First-principles data

Crystal & System & Method & Result \\
\hline
chalcopyrite GaAgS$_2$ & Co at the Ga position (CoGa) & HSE06 & emission FWHM at 300 K for electron capture in charge state 0 0.28 eV \\
BaPbO$_3$ (001) deposited on cubic SrZrO$_3$ (110) & - & r²SCAN+rVV10 & interface separation energy 2.77 J/m²; closest atomic contact across the interface 2.08 Å; interfacial dipole energy 0.247 eV \\